Calculated properties

Q: What does SevenNet-0 (machine-learned potential) give for O4RuTi in No. 12 (remark: without LO-TO splitting)?
A: The top zone-centre optical mode is 795 cm^-1.

Task: estimate the r2SCAN+rVV10 result for BiScO4 in P2/c.
Answer: shear modulus μ 68 GPa and E-modulus 179 GPa

Q: What does r2SCAN meta-GGA give for Pt in Ru?
A: The rate of change of γ_SF with solute content is -18.966 mJ/m² per at.%, the stacking fault energy of the pure metal is 702.062 mJ/m² and the volume change per dissolved impurity atom is 1.634 Å3.

Q: What does r2SCAN+rVV10 give for K3Y2InSe6 in C2/m?
A: The E_above_hull is 37 meV per atom, the atomisation energy per atom is 4.23 eV/atom and the crystal density is 4.35 g/cm^3.